Formula	Space group	Theory	Result
Ga$_2$Ni$_5$Pt$_2$	C2/m	PBEsol	volume of the conventional unit cell (18 atoms) 218.3 Å³
Co$_3$HfB$_2$	P6/mmm	SevenNet-l3i5 (machine-learned potential)	volume of the conventional unit cell (Z = 1) 61.53 Å³